YPdGa [Pnma] / r2SCAN / interband ε2 (3 eV) 8.3 / interband ε2 (5 eV) 7.1
AuZn [P2/m] / r2SCAN / interband ε2 (3 eV) 10 / interband ε2 (5 eV) 3.5
PrMgGa [P-62m] / r2SCAN / interband ε2 (0.5 eV) 25 / interband ε2 (0.75 eV) 44 / interband ε2 (1 eV) 41 / interband ε2 (1.25 eV) 40 / interband ε2 (1.5 eV) 31 / interband ε2 (2 eV) 27
Nb6MnIn [Pm-3] / r2SCAN / interband ε2 (3 eV) 15 / interband ε2 (5 eV) 10
Hf2AuSi2 [P4/mbm] / r2SCAN / interband ε2 (3 eV) 17 / interband ε2 (5 eV) 11
CaMgGa [Pnma] / r2SCAN / interband ε2 (3 eV) 9.4 / interband ε2 (5 eV) 4.6
Mg3Ag4Zn2In2 [P-3m1] / r2SCAN / interband ε2 (0.5 eV) 48 / interband ε2 (0.75 eV) 44 / interband ε2 (1 eV) 44 / interband ε2 (1.25 eV) 40 / interband ε2 (1.5 eV) 26 / interband ε2 (2 eV) 30
PdPt2Cu9 [P4/mmm] / r2SCAN / interband ε2 (3 eV) 11 / interband ε2 (5 eV) 5.0
NbVWMo [F-43m] / r2SCAN / interband ε2 (0.5 eV) 53 / interband ε2 (0.75 eV) 37 / interband ε2 (1 eV) 25 / interband ε2 (1.25 eV) 27 / interband ε2 (1.5 eV) 29 / interband ε2 (2 eV) 26
CaYNi2 [R3m] / r²SCAN+rVV10 / interband ε2 (0.5 eV) 55 / interband ε2 (0.75 eV) 35 / interband ε2 (1 eV) 29 / interband ε2 (1.25 eV) 24 / interband ε2 (1.5 eV) 20 / interband ε2 (2 eV) 12
NiRuGe [Cm] / r2SCAN / interband ε2 (0.5 eV) 81 / interband ε2 (0.75 eV) 53 / interband ε2 (1 eV) 48 / interband ε2 (1.25 eV) 37 / interband ε2 (1.5 eV) 30 / interband ε2 (2 eV) 24
Ti2RhPt6 [C2/m] / r2SCAN / interband ε2 (0.5 eV) 74 / interband ε2 (0.75 eV) 60 / interband ε2 (1 eV) 54 / interband ε2 (1.25 eV) 54 / interband ε2 (1.5 eV) 46 / interband ε2 (2 eV) 34